MoTiP (space group #59) / r²SCAN (remark: doubtful: it includes the strain energy of another functional's geometry) / formation energy -0.77 eV/atom
AlMg2AgSe4 (space group #121) / LDA / formation energy -0.91 eV/atom
Zr2As2Te (space group #10), without spin polarization / r2SCAN+rVV10 / formation energy -1.07 eV/atom
Y5As4S (space group Immm) / r²SCAN / formation energy -1.94 eV/atom
Re4Zr9P (space group #194) / r²SCAN / formation energy -0.45 eV/atom
AuSn4SeS2 (space group P2/m) / r²SCAN / formation energy -0.28 eV/atom
SnZnCu2Se3S (space group #1) / r²SCAN / formation energy -0.50 eV/atom
SnAgYTe3 (space group #11) / r2SCAN+rVV10 / formation energy -0.77 eV/atom
TiRuS3 (space group R3c) / r2SCAN+rVV10 / formation energy -1.12 eV/atom
Mo2B3 (space group #44) / MS2 / formation energy -0.30 eV/atom
Rh4ZnIn3 (space group P4/mmm) / r²SCAN / formation energy -0.52 eV/atom
LaF (space group #131) / r²SCAN / formation energy -2.92 eV/atom
Nb2CuO6 (space group #5) / r²SCAN / formation energy -2.39 eV/atom
NpFeMgO6 (space group #163) / r2SCAN+U / formation energy -2.28 eV/atom
RhSrRbO3 (space group #12) / r²SCAN / formation energy -1.77 eV/atom
Co8AgCa11Ge12O48 (space group #5) / r2SCAN+U / formation energy -2.17 eV/atom
Np3Se4 (space group #220) / r²SCAN / formation energy -1.90 eV/atom
Fe2Ca2O5 (space group #55) / r2SCAN+U / formation energy -2.41 eV/atom; vs experiment: Fe2Ca2O5 (Pnma): formation enthalpy = -2133.8 kJ/mol (298 K)
SnCaGe (space group #63) / r2SCAN+rVV10 / formation energy -0.45 eV/atom
SrPdZrTe3 (space group P21/m) / r2SCAN+rVV10 / formation energy -1.24 eV/atom
CoMn2Si (space group #139) / r²SCAN (remark: doubtful) / formation energy -0.36 eV/atom
Y8PSe4S3 (space group #166) / r²SCAN / formation energy -2.13 eV/atom
PtMn5As2 (space group #99) / r2SCAN+rVV10 / formation energy -0.24 eV/atom
alpha-NiS (space group P63/mmc) / PBE+D3 (remark: D3 may have made this false) / formation energy -0.37 eV/atom; vs experiment: formation enthalpy = -92.8 kJ/mol, or -0.481 eV/atom (NiAs type, 298 K)